First-principles data

| Crystal | Symmetry | Case | Functional | Remark | Result |
|---|---|---|---|---|---|
| Ho2FeAl8 | P4/mmm | - | r2SCAN | - | volumetric mass density 5.10 g/cm^3; decomposition energy (negative if stable) 24 meV atom⁻¹; N(E$_{F}$) 0.28 per eV per atom |
| Zn$_{3}$MgSr$_{2}$ | Imm2, No. 44 | - | r2SCAN | - | average QTAIM charge of Sr 1.32 e; average QTAIM charge of Mg 0.73 e; average QTAIM charge of Zn -1.12 e |
| Sn$_{2}$LiNaBr$_{6}$ | R3, No. 146 | - | HISS+SOC | - | theoretical VBM–CBM gap 3.88 eV |
| NpICl3 | P21/m | - | r2SCAN+rVV10 shifted to the HSE06 gap | - | refractive index in the long-wavelength limit 2.03; optical dielectric constant 4.11; refractive index at 589 nm 2.23; optical anisotropy Δn in the long-wavelength limit 0.407; birefringence Δn at 589 nm 0.588; E$_{onset}$ (direct absorption, α = 1/μm) 2.04 eV |
| AlIn$_{2}$Pd$_{8}$ | Immm, No. 71 | - | r2SCAN | - | reflectance at 450 nm 54 %; reflectance at 550 nm 60 %; reflectance at 633 nm 64 %; reflectance at 650 nm 65 % |
| Y6Ge2TeSe3 | C2/m | - | HSE06 | - | theoretical E$_{gap}$ with SO coupling 0.00 eV |
| ZnPt$_{2}$Y$_{4}$ | R$\bar{3}$m, No. 166 | - | r2SCAN | - | average QTAIM charge of Y 1.60 e; average QTAIM charge of Pt -2.69 e; average QTAIM charge of Zn -1.00 e |
| AlTaPd$_{2}$ | P4/mmm, No. 123 | - | r2SCAN | - | EFG V$_{zz}$ (Pd) 1.21 ×10²¹ V/m²; (V$_{xx}$ − V$_{yy}$)/V$_{zz}$ at the Pd site 0.00; Pd NQCC (absolute value) 19.3 MHz; highest Pd NQR frequency 5.78 MHz; EFG V$_{zz}$ (Al) 0.05 ×10²¹ V/m²; (V$_{xx}$ − V$_{yy}$)/V$_{zz}$ at the Al site 0.00 |
| Mg4Rh3Ag | R-3m | - | r2SCAN | - | Rh-4d N(E$_{F}$) per eV per Rh atom 0.58; Ag-4d N(E$_{F}$) per eV per Ag atom 0.043 |
| W$_{5}$Nb$_{4}$ | I4/mmm, No. 139 | - | r2SCAN | - | modulus of elasticity in shear 92.4 GPa; modulus of elasticity 247 GPa; negative ratio of transverse to axial strain 0.34; volumetric mass density 14.3 g/cm^3; bulk modulus under hydrostatic loading 250 GPa; universal anisotropic index 0.33 |
| SrTeO4 | Pbcn | La on Sr's site, in the growth that favours it most | r2SCAN with HSE06 band edges | - | formation energy with the Fermi level at midgap -0.35 eV |
| GaBN2 | P3m1 | +1% biaxial strain in the (0001) plane | LDA | doubtful | conduction-band effective mass 0.40 m₀ |
| Cr3RhN | Pm-3m | - | r2SCAN | - | mean onsite force constant of the chromium atoms 182 N/m; mean onsite force constant of the rhodium atoms 99 N/m; mean onsite force constant of the nitrogen atoms 331 N/m |
| CuSrF$_{4}$ | I4/mcm, No. 140 | (001) face, terminated by half a plane of Cu over 2 F, from the bulk band edges | HSE06 | - | surface EA 3.87 eV |
| SrNb2O4 | Pbcm | Cl on O's site, site 4d at 0.49 0.65 0.25, in the growth that favours it most | r2SCAN with HSE06 band edges | further charges may be stable | formation energy E$_{f}$ of the defect with charge +1 for a Fermi level at the top of the valence band 2.13 eV; formation energy E$_{f}$ of the defect with charge 0 for a Fermi level at the top of the valence band 2.65 eV; formation energy E$_{f}$ of the defect with charge -1 for a Fermi level at the top of the valence band 3.53 eV |
| zinc-blende GaAs | F-43m | Se on As's site next to Sn on Ga's site | HSE06 | - | metastable charge-state transition level (2+/1+) referenced to the VBM 1.08 eV; metastable charge-state transition level (2+/1+) under the CBM 0.27 eV; metastable charge-state transition level (1+/0) referenced to the VBM 0.99 eV; metastable charge-state transition level (1+/0) under the CBM 0.36 eV |